First-principles data

DFT (PBEsol) gives monoclinic Pd4AuCuSn4 in Pm (uniaxial ε_[010] = +3.6%, ε⊥ = 0) a density of states within about 0.2 eV of the Fermi level of 0.373 states/eV per atom, an energy relative to the unstrained cell of 11.83 meV/atom and a uniaxial stress, positive in tension of 5.386 GPa.

DFT (r2SCAN) gives hexagonal LaSc6Zr2 in P-6m2 a field gradient Vzz (La) of -22.0 ×10²¹ V/m², a field gradient's asymmetry (La) of 0.00, a quadrupole coupling size (La) of 110 MHz, a highest NQR line (La) of 23.5 MHz, a field gradient Vzz (Zr) of 8.87 ×10²¹ V/m² and a field gradient's asymmetry (Zr) of 0.00.

DFT (r2SCAN) gives monoclinic Pb2YSbO6 in C2/c (at a temperature of 300 K) a cubic forces at classical thermal displacements percent of harmonic of 15, a four phonon percent of heat carrying phonons scattering of 15 and a tunnelling percent of conductivity of 34.

r2SCAN+rVV10 predicts that the tetragonal GeO2(101)/orthorhombic AlInN2(010) [wurtzite (10-10)] interface, coincidence cell 3 has a work of separation of 1.19 J/m², a shortest distance across of 1.98 Å and an interface dipole of 1.25 eV.

DFT (r2SCAN) predicts that rhombohedral MgHf3Rh4 in R-3m has a formation energy of -0.90 eV/atom.

r2SCAN+rVV10 gives Rb2PtTe2 in Immm a calculated least direct gap with spin-orbit coupling of 1.51 eV.

r2SCAN+rVV10 gives the D8m W5Si3(101)/CsCl-type HoMg(111) interface a work of separation of 3.68 J/m², a shortest distance across of 2.66 Å and a contact potential of 1.86 eV.

hybrid DFT (HSE06) predicts that C on O's site in CuNbO3 in C2/m (site 4i at 0.13 0 0.44) has a transition level above valence band (+4/+3) of 0.63 eV, a transition level below conduction band (+4/+3) of 1.58 eV, a transition level above valence band (+3/+2) of 0.83 eV and a transition level below conduction band (+3/+2) of 1.37 eV.

r2SCAN+rVV10 gives monoclinic RbRe2O2F9 in P2/c an energy above hull of 0.0 meV/atom, a cohesive energy of 4.68 eV/atom, a density of 5.47 g/cm³ and a formation energy with spin-orbit coupling of -2.490 eV/atom.

DFT (r2SCAN) predicts that Zr3Fe4Ge2Si2 in Immm has a log moment slope with log volume of 1.35 and a hydrostatic bulk modulus of 145 GPa.

r2SCAN-L gives tetragonal As2S2Te in I4/mmm (fixed Sb2S2Te cell) a calculated band gap of 0.00 eV.

DFT (r2SCAN) gives tetragonal Sc5Zn2Bi in I4/mcm a permittivity at 633 nm (ε1) of -2.2 and a permittivity at 633 nm (ε2) of 11.

DFT (r2SCAN) predicts that ZrPdPtAl in F-43m has a mean Bader charge (Zr) of 1.80 e, a mean Bader charge (Pd) of -1.14 e, a mean Bader charge (Pt) of -2.12 e and a mean Bader charge (Al) of 1.46 e.

r2SCAN+D3(BJ) predicts that monoclinic methane in C2/c (pressurized to 4 GPa) has a lowest optical phonon at the zone centre (negative if imaginary) of 123.7 cm⁻¹.

r2SCAN+rVV10 shifted to the HSE06 gap predicts that monoclinic Tl2BaCeSe4 in P2/m has a calculated onset above band gap of 0.58 eV, an onset of direct absorption at 10 per μm of 1.72 eV, a direct absorption at 589 nm of 8.7 per μm and an efficiency of an ideal solar cell 0.5 μm thick by direct absorption of 14.5 %.

DFT (r2SCAN) predicts that EuPd3S4 in Pm-3n has a states at the Fermi level of 0.65 per eV per atom.

DFT (r2SCAN) predicts that cubic Laves phase EuRh2 has a nearest neighbours (Rh–Rh) of 2.68 Å and a nearest neighbours (Eu–Rh) of 3.15 Å.

r2SCAN with HSE06 band edges predicts that lithium incorporated on the mercury sublattice (Li_Hg) in orthorhombic Ag2HgSiS4 in Pmn2_1 (at the defect's most favorable μ limit) has a formation energy with Fermi level at valence band top (charge +1) of 1.18 eV, a formation energy with Fermi level at valence band top (charge 0) of 0.67 eV and a formation energy with Fermi level at valence band top (charge -1) of 0.74 eV.

DFT (r2SCAN) gives YZr5N6 in C2/m a unscreened plasma energy of free electrons of 6.69 eV, a least unscreened plasma energy over polarisations of 6.32 eV, a lowest plasmon of 2.95 eV, a width of clear window above plasmon of 0.21 eV, a plasmonic quality −ε1/ε2 at 633 nm of 9.2 and a sunlight absorbed by an opaque piece of 14 %.

hybrid DFT (HSE06) predicts that an indium-site vacancy (V_In) in O0.6In0.4 glass (site-averaged) (remark: this method missed its lab check; a learned potential made the glass; only 1 of 6 sites gave a value) has a vertical level above valence band (charge -2 to -1) of 0.43 eV and a vertical level below conduction band (charge -2 to -1) of 1.77 eV.

r2SCAN, quasi-harmonic to first order gives mullite-type Bi2Al4O9 a mean linear thermal expansion at 300 K by r2SCAN of 4.6 10⁻⁶/K, a mean linear thermal expansion from 300 to 1000 K by r2SCAN of 6.2 10⁻⁶/K, a mean Grüneisen parameter at 300 K by r2SCAN of 0.67 and a thermal pressure coefficient at 300 K by r2SCAN of 1.63 MPa/K.

DFT (r2SCAN) predicts that orthorhombic Hf2ZrN in Cmmm has a states at Fermi level with spin-orbit coupling of 0.40 per eV per atom and a cohesive energy with spin-orbit coupling of 6.65 eV/atom.

DFT (r2SCAN) gives CaZr4Rh5 in P4/mmm an absorption of a small sphere in water (400 to 700 nm) of 17 μm²/μm³ and an absorption of a small sphere in water (700 to 1350 nm) of 6.8 μm²/μm³.

DFT (PBEsol) gives tetragonal Zr4N3 in P4/mmm a bulk modulus of 223 GPa.